According to HSE06+D3, NaAlP2SeS5 (space group P1, No. 1) has a computed band gap of 3.53 eV.

According to r2SCAN+rVV10, Y4SbPSe2 (space group P2/m, No. 10) has a resistivity times mean free path along worst axis of 23.6 ×10⁻¹⁶ Ω m².

According to r2SCAN, Rb2HCl (space group P4/mmm, No. 123) has a density of 2.580 g/cm³, a mean distance to the nearest neighbour of 3.219 Å, a mean distance from Cl to its 6 nearest neighbours of 3.219 Å and a mean distance from H to its 6 nearest neighbours of 3.219 Å.

At the r2SCAN level, Hf2IrIn (space group P4/mmm, No. 123) shows a bulk modulus of 141 GPa.

According to r2SCAN, Co2UN2 (space group Pmmn, No. 59) has a volume of 12.1 Å³ per atom.

According to r2SCAN+U+rVV10, KTlMoCl6 (space group P-31c, No. 163) has a field gradient Vzz (K) of 1.16 ×10²¹ V/m², a field gradient's asymmetry (K) of 0.00, a quadrupole coupling size (K) of 1.70 MHz, a highest NQR line (K) of 0.849 MHz, a field gradient Vzz (Tl) of 4.77 ×10²¹ V/m² and a field gradient's asymmetry (Tl) of 0.00.

At the r2SCAN level, LaCrOTe2 (space group Pnma) shows a bulk modulus of 60 GPa.

At the r2SCAN level, FeZr2S4 (space group Cm, No. 8) shows an energy of formation of -1.51 eV per atom.